Computed values

crystal; space group; system; functional; remark; result
Ta2CuSi; Amm2; -; DFT-r2SCAN; -; mean interband ε2 from 800 to 2500 nm 25
CaSc2O4; Fd-3m; N(O); r²SCAN with HSE06 band edges; further charges may be stable; "transition level above valence band (+2/0) 1.37 eV; transition level below conduction band (+2/0) 4.20 eV; transition level above valence band (0/-1) 2.19 eV; transition level below conduction band (0/-1) 3.38 eV"
film of P-6m2 MoP(10-10) on I-42d AgGaSe2(110); -; -; r²SCAN+rVV10; this method failed a lab check: work of separation; work of separation 0.57 J/m²
Ca2PtSn3; Fmmm; -; DFT-r2SCAN; -; "mean Bader charge (Ca) 1.44 e; mean Bader charge (Pt) -1.43 e; mean Bader charge (Sn) -0.48 e"
Cs5Au2; C2/c; -; DFT-r2SCAN; -; "magnetisation 0.014 T; spin polarisation at Fermi level -12 %"
Hf3IrAl3Ge2; P-62m; -; DFT-r2SCAN; -; "mean Bader charge (Hf) 1.44 e; mean Bader charge (Ir) -4.42 e; mean Bader charge (Al) 1.67 e; mean Bader charge (Ge) -2.45 e"
LaRu2P2; I4/mmm; -; DFT-r2SCAN; -; "elastic constant (C11) 296 GPa; elastic constant (C12) 114 GPa; elastic constant (C13) 78.7 GPa; elastic constant (C33) 124 GPa; elastic constant (C44) 46.7 GPa; elastic constant (C66) 141 GPa"
TaPt; Pmma; -; PET-OMat-S (machine-learned potential); without LO-TO splitting; highest zone-center phonon frequency 164 cm-1
ThCr2Ge2; I4/mmm; (001) surface, terminated by a half layer of Th over Ge; DFT-r2SCAN; -; work function 2.9 eV
Na6MnBr8; Fm-3m; -; r²SCAN+U+rVV10; -; "field gradient Vzz (Na) 0.163 ×10²¹ V/m²; field gradient's asymmetry (Na) 0.55; quadrupole coupling size (Na) 0.409 MHz; highest NQR line (Na) 0.214 MHz; field gradient Vzz (Mn) 0.00 ×10²¹ V/m²"
Ca2Ti2SnO8; C2/m; -; DFT-HSE06; -; computed band gap 4.7 eV
InVO4; Cmcm; -; PBEsol+DMFT; -; "largest lasting moment of a d shell in the paramagnet 0.031 μB; largest instantaneous moment of a d shell 1.476 μB"